DFT results

Crystal & Space group & System & Theory & Theoretical min. direct gap [eV] & experiment \\
\hline
AlSF & No. 2 & - & DD-RSH-CAM & 6.129 & - \\
Cd2BiSbO6 & No. 148 & - & DFT-HSE06 & 3.125 & - \\
B3PAsSb & No. 156 & -2.25% biaxial strain in the (0001) plane, other dimensions held & r2SCAN0 & 3.362 & - \\
SbS2 & No. 12 & - & PBEsol+D3(BJ) & 1.327 & - \\
Al7N3Sb4 & No. 146 & - & GW (G0W0@HSE06) & 1.646 & - \\
BaMgPH & No. 186 & -1% biaxial strain in the (0001) plane & DFT-PBEsol & 1.471 & - \\
Cs2InBr5 & No. 123 & - & DFT-HSE06 & 3.095 & - \\
zinc oxide & No. 156 & - & DFT-PBEsol & 0.664 & ZnO (wurtzite, P63mc): band gap = 3.37 eV \\